First-principles data

Within r2SCAN, ScP2O2N3 (P21/c) is found to have a decomposition energy (negative if stable) of -12 meV per atom.
TlCuSe4 (P212121) was studied in r2SCAN+rVV10 (remark: with spin-orbit coupling), where its decomposition energy (negative if stable) equals 45 meV per atom.
Within r2SCAN+rVV10, InGaAsP (R3m) is found to have a decomposition energy (negative if stable) of 43 meV per atom and an atomization energy per atom of 3.47 eV per atom.